Simulation summary

At the PET-OMat-S (machine-learned potential) level, InSnSb2 (space group R-3m) shows a shear modulus (Hill average) of 16.59 GPa, a Young's modulus (Hill average) of 45.06 GPa, an elastic constant C11 of 75.48 GPa, an elastic constant C12 of 33.83 GPa, an elastic constant C13 of 48.27 GPa and an elastic constant C33 of 63.50 GPa. According to DFT (r2SCAN), VWRh6 (space group P4/mmm) has a field gradient Vzz (V) of -0.05 ×10²¹ V/m², a field gradient's asymmetry (V) of 0.00, a quadrupole coupling size (V) of 0.063 MHz and a highest NQR line (V) of 0.013 MHz. At the DFT (r2SCAN) level, Ag2GeP2 (space group I-42d) shows a bulk modulus of 85 GPa. At the Boltzmann equation in PET-MAD, on a structure that the potential relaxed and DFT didn't level, trirutile magnesium bismuthate (temperature: 300, grain: 50) shows a share of the lattice thermal conductivity that is tunnelling between modes at 300 K by the Boltzmann equation in a learned potential of 1.83 %, a share of the heat-carrying phonons' scattering that is by four-phonon collisions at 300 K by the Boltzmann equation in a learned potential of 6.0 %, a free path beyond which half of the heat is carried at 300 K by the Boltzmann equation in a learned potential of 82.0 nm, a lattice thermal conductivity along a at 300 K by the Boltzmann equation in a learned potential of 13.66 W/(m K), a lattice thermal conductivity along b at 300 K by the Boltzmann equation in a learned potential of 13.66 W/(m K) and a lattice thermal conductivity along c at 300 K by the Boltzmann equation in a learned potential of 12.24 W/(m K). According to DFT (r2SCAN), KHoW2O8 (KHoW) (space group C2/c) (at T = 600 K) has a frequency below which heat is carried (50%) of 58 cm-1 and a frequency below which heat is carried (90%) of 450 cm-1. At the hybrid DFT (HSE06) level, the (210) facet of LaCrO3 (lanthanum orthochromite) (space group Pm-3m) (terminated by a half-occupied layer of LaO, with CrO2 beneath, from the bulk band edges) shows a surface electron affinity of 0.79 eV. At the hybrid DFT (HSE06) level, Cs3MoF8 (space group I-42m) shows a sizes of the largest moments within atomic spheres (Mo) of 0.60 μB. According to Boltzmann equation in r2SCAN+rVV10, CrOF (space group Pmmn) has a share of the lattice thermal conductivity that is tunnelling between modes at 300 K by the Boltzmann equation in r2SCAN of 0.25 % and a mean width of the phonons, as a share of their frequency, in r2SCAN with dispersion forces at 300 K of 0.6 %.